Computed values

[a dielectric-dependent hybrid + spin-orbit coupling] β-Al1.25In0.5Ga0.25O3/β-Ga1.5Al0.5O3 heterojunction, pseudomorphic on β-Ga2O3(−201): ΔE_c (second layer relative to the first layer) = -0.289 eV, theoretical energy gap of the first layer = 5.586 eV, theoretical energy gap of the second layer = 5.409 eV
[HSE06 + spin-orbit coupling] In0.875Al0.125As0.5P0.5/In0.75Ga0.25As on In0.75Ga0.25As(001): ΔE_c (second layer relative to the first layer) = -0.370 eV, ΔE_v (first layer relative to the second layer) = -0.228 eV, theoretical energy gap of the first layer = 1.022 eV, theoretical energy gap of the second layer = 0.423 eV